monoclinic CrPSe2S2 [C2/m, No. 12]
functional: r2SCAN+rVV10
C44: 2.0 GPa
C55: 17.8 GPa
C66: 47.1 GPa
C15: 2.5 GPa
C25: 5.4 GPa
C35: -2.6 GPa

ZrMn6Al6 [Imm2]
functional: DFT (r2SCAN)
C44: 83.7 GPa
C55: 76.0 GPa
C66: 73.6 GPa

Ca2PtSnO6 [P21/c]
functional: DFT (r2SCAN)
C11: 253 GPa
C12: 152 GPa
C13: 106 GPa
C22: 293 GPa
C23: 109 GPa
C33: 299 GPa

Co2Ni8Pd [C2/m]
functional: DFT (r2SCAN)
C44: 146 GPa
C55: 77.0 GPa
C66: 140 GPa
C15: -21.8 GPa
C25: -9.7 GPa
C35: 26.6 GPa

orthorhombic Pd5Sn [Cmmm, No. 65]
functional: DFT (r2SCAN)
C11: 216 GPa
C12: 154 GPa
C13: 139 GPa
C22: 211 GPa
C23: 165 GPa
C33: 212 GPa

trigonal Ba3Sr2Au4Zn2 [P-3m1, No. 164]
functional: r2SCAN+rVV10
C11: 49.1 GPa
C12: 35.2 GPa
C13: 23.7 GPa
C33: 31.3 GPa
C44: 13.2 GPa
C14: 1.4 GPa

rhombohedral Rh2Cu2Zn3 [R-3m, No. 166]
functional: DFT (r2SCAN)
C11: 279 GPa
C12: 126 GPa
C13: 105 GPa
C33: 269 GPa
C44: 36.6 GPa
C14: 36.2 GPa

triclinic InU3O10 [P-1, No. 2]
functional: r2SCAN+U
C24: 18.5 GPa
C25: -1.9 GPa
C26: -41.8 GPa
C34: 25.6 GPa
C35: 42.2 GPa
C36: -34.4 GPa

monoclinic Ca3SiN3F [C2/c, No. 15]
functional: DFT (r2SCAN)
C46: -2.0 GPa

cubic TmRuGa3 [Pm-3m, No. 221]
functional: DFT (r2SCAN)
C11: 183 GPa
C12: 97.1 GPa
C44: 87.3 GPa

triclinic RbLiN2H4S2O6 [P-1, No. 2]
functional: DFT (r2SCAN)
C45: -1.7 GPa
C46: 1.2 GPa
C56: -0.4 GPa

rhombohedral C8H12FeK2N12 [R-3, No. 148]
functional: r2SCAN+rVV10
C15: 1.1 GPa

orthorhombic ScMgPt4Si2 [Amm2, No. 38]
functional: DFT (r2SCAN)
C11: 380 GPa
C12: 131 GPa
C13: 106 GPa
C22: 199 GPa
C23: 153 GPa
C33: 235 GPa

orthorhombic TeO2 [Pnma, No. 62]
functional: r2SCAN+rVV10
remark: elastically unstable
C44: -2.6 GPa
C55: 16.0 GPa
C66: -84.1 GPa

monoclinic Sn2TaSe6 [C2/m, No. 12]
functional: r2SCAN+rVV10
C44: 19.4 GPa
C55: 30.6 GPa
C66: 21.7 GPa
C15: 17.9 GPa
C25: 7.0 GPa
C35: 24.3 GPa

triclinic CuGa2GeO6 [P1, No. 1]
functional: DFT (r2SCAN)
C44: 58.4 GPa
C55: 68.4 GPa
C66: 103 GPa
C14: 2.2 GPa
C15: -13.7 GPa
C16: 26.4 GPa

tetragonal La4Al [I4/m, No. 87]
functional: DFT (r2SCAN)
C11: 59.2 GPa
C12: 22.7 GPa
C13: 24.8 GPa
C33: 60.8 GPa
C44: 24.8 GPa
C66: 16.7 GPa

CsNdP4O12 [P21]
functional: DFT (r2SCAN)
C44: 34.9 GPa
C55: 26.0 GPa
C66: 29.0 GPa
C15: 2.6 GPa
C25: 9.1 GPa
C35: -1.4 GPa

β-RbSiH3
functional: DFT (r2SCAN)
C46: 0.8 GPa

triclinic Ag2BiCuF8 [P-1, No. 2]
functional: DFT (r2SCAN)
C45: -8.7 GPa
C46: -3.0 GPa
C56: -1.0 GPa

orthorhombic Nb14WPd [Cmmm, No. 65]
functional: DFT (r2SCAN)
C11: 275 GPa
C12: 134 GPa
C13: 149 GPa
C22: 243 GPa
C23: 170 GPa
C33: 248 GPa

RbSm2CuSe4 [Cmcm]
functional: r2SCAN+rVV10
C44: 20.1 GPa
C55: 26.6 GPa
C66: 40.8 GPa

tetragonal Ag3CuS2 [I41/a, No. 88]
functional: DFT (r2SCAN)
C11: 50.0 GPa
C12: 27.8 GPa
C13: 47.6 GPa
C33: 96.6 GPa
C44: 8.3 GPa
C66: 11.6 GPa

monoclinic Ba2BS6 [P21/c, No. 14]
functional: r2SCAN+rVV10
C46: -4.1 GPa